HSE06 gives AgCu₃Se₃ (space group R-3) a calculated band gap of 0.00 eV.

SevenNet-0 (machine-learned potential) predicts that Zr3Mn2Pd (space group P4/mmm) has a lowest optical phonon at the zone centre (negative if imaginary) of 66.66 cm⁻¹.